Simulation summary

Sr4NiCo2O9 (Imm2) was studied in r2SCAN, where its cell volume equals 401.3 Å³ and its number of atoms in the cell equals 32.